First-principles data

Li3BiSe3S (space group Cm) was studied in DFT-LDA, where its volume of the unit cell equals 371.3 Å³ and its number of atoms in the cell equals 16.
Within DFT (PBEsol), AlSb (space group F-43m) is found to have a volume of the unit cell (8 atoms) of 234.7 Å³ and a volume per atom of 29.34 Å³.
Within r2SCAN meta-GGA, NaOCN (space group R3m) is found to have a volume of the unit cell (hexagonal axes) of 167.3 Å³ and a number of atoms in the cell of 12.
Within r2SCAN meta-GGA, CrHf4N5 (space group R-3m) is found to have a volume of the unit cell (hexagonal axes) of 331.5 Å³ and a number of formula units Z of 3.
2H-molybdenum(IV) telluride (space group P63/mmc) was studied in DFT-LDA, where its volume of the unit cell (6 atoms) equals 146.5 Å³.
Within r2SCAN meta-GGA, Zr2GeSiSe2 (space group P21/m) is found to have a volume of the unit cell (12 atoms) of 227.8 Å³.
Within rev-vdW-DF2, AlTe2 (space group P-1) is found to have a volume of the unit cell of 195.3 Å³ and a number of atoms in the cell of 6.
Within r2SCAN+D3(BJ), ZrTiSi (space group P4/nmm) is found to have a volume of the unit cell (Z = 2) of 103.9 Å³.